DFT results

| Formula | Symmetry | Theory | Result |
|---|---|---|---|
| Pd2ZnIn | P4/mmm | r2SCAN meta-GGA | ρλ figure of merit along the worst transport axis 8.78 ×10⁻¹⁶ Ω m² |
| Cs4KAu5 | P4/mmm | r2SCAN meta-GGA | energy above the convex hull 12 meV per atom; E_coh per atom 2.42 eV/atom; mass density 6.96 g/cc; formation energy per atom including spin-orbit coupling -0.290 eV/atom |
| CsLa(SeO4)2 | P-3 | r2SCAN meta-GGA | formation energy per atom -1.69 eV/atom |
| WPd4Au | Pmmm | r2SCAN meta-GGA | ρλ figure of merit along the worst transport axis 18.8 ×10⁻¹⁶ Ω m² |